Simulation summary

GGA-PBEsol run on NiFe2Se3 [No. 59] finished: cell volume V (12 atoms) = 216.2 Å³
r2SCAN+U run on Cu4FeCr3O8 [R-3m] finished: cell volume V (hexagonal axes, Z = 3) = 531.8 Å³, volume per atom = 11.08 Å³
r2SCAN meta-GGA run on TiSi2C3 [No. 186] finished: cell volume V (Z = 2) = 134.9 Å³
HSE06+D3 run on PtIn2Te5 [No. 166] finished: cell volume V (hexagonal axes, 24 atoms) = 631.0 Å³
vdW-DF-C09 run on AlSCl [No. 156] finished: cell volume V = 68.88 Å³, number of formula units Z = 1
r2SCAN+U+rVV10 run on VMo3O6 [No. 146] finished: cell volume V (hexagonal axes) = 343.8 Å³, number of formula units Z = 3, volume per atom = 11.46 Å³
r2SCAN+rVV10 run on SrLaInSeS3 [No. 62] finished: cell volume V = 697.2 Å³, number of atoms in the cell = 28
r2SCAN+rVV10 run on Ba5Hf4S13 [I4/mmm] finished: cell volume V = 1119 Å³, number of atoms in the cell = 44
PET-MAD-S 1.6 (machine-learned potential) run on Al2NP [No. 31] finished: cell volume V = 117.2 Å³, number of formula units Z = 2
r2SCAN0 run on skutterudite EuOs4Sb12 finished: cell volume V = 800.7 Å³, number of formula units Z = 2, volume per atom = 23.55 Å³
rev-vdW-DF2 run on Ag2HfCl6 [No. 148] finished: cell volume V (hexagonal axes) = 646.4 Å³, number of atoms in the cell = 27
Stillinger-Weber (force field) run on HgZn2S3 [No. 156] finished: cell volume V = 128.9 Å³, number of atoms in the cell = 6
r2SCAN meta-GGA run on LiPdRhF6 [P-31c] finished: cell volume V (18 atoms) = 211.9 Å³
r2SCAN+rVV10 run on W2MnPd9 [P4/mmm] finished: cell volume V = 177.2 Å³, number of formula units Z = 1
r2SCAN meta-GGA run on Ir4B [No. 59] finished: cell volume V = 131.5 Å³, number of formula units Z = 2, volume per atom = 13.15 Å³
GGA-PBEsol run on KAg3S2 [No. 166] finished: cell volume V (hexagonal axes, Z = 3) = 404.3 Å³, volume per atom = 22.46 Å³
GGA-PBEsol run on MnPtCuAl [No. 216] finished: cell volume V (Z = 4) = 215.5 Å³
MACE-MPA-0 (machine-learned potential) run on In3AlP2Sb2 [No. 35] finished: cell volume V (16 atoms) = 469.6 Å³
GGA-PBEsol run on Mg7Pd2Ag [P3m1] finished: cell volume V = 199.6 Å³, number of formula units Z = 1
r2SCAN meta-GGA run on Hf3WOs4 [I4/mmm] finished: cell volume V = 263.7 Å³, number of atoms in the cell = 16
HSE06 hybrid DFT run on InGa2BSb4 [Pm] finished: cell volume V (Z = 1) = 219.0 Å³
GGA-PBE run on Nd2LuO4Br [No. 125] finished: cell volume V (Z = 2) = 301.0 Å³, volume per atom = 18.81 Å³
SevenNet-l3i5 (machine-learned potential) run on Rh2Cu3Al3 [No. 189] finished: cell volume V = 112.6 Å³, number of formula units Z = 1
optB88-vdW run on VMnGa [No. 107] finished: cell volume V = 76.30 Å³, number of formula units Z = 2
GGA-PBEsol run on SrMg2P2O8 [P-3] finished: cell volume V = 185.9 Å³, number of atoms in the cell = 13
PBE+D3(BJ) run on Hf2S3Se [P3m1] finished: cell volume V = 133.8 Å³, number of formula units Z = 1
r2SCAN meta-GGA run on Hf2ZnSb3 [P-4m2] finished: cell volume V = 132.6 Å³, number of atoms in the cell = 6
SCAN+rVV10 run on ZrVRu2 [P4/mmm] finished: cell volume V (Z = 1) = 60.51 Å³
r2SCAN+rVV10 run on Zn4Sb2Te3 [No. 115] finished: cell volume V = 1073 Å³, number of formula units Z = 4
GGA-PBEsol run on Pd2GeSi [P21] finished: cell volume V (8 atoms) = 119.0 Å³
r2SCAN+rVV10 run on HgAl2Te4 [I-4] finished: cell volume V (14 atoms) = 449.8 Å³, volume per atom = 32.13 Å³
HISS run on MgCu2GeTe4 [No. 121] finished: cell volume V = 454.0 Å³, number of formula units Z = 2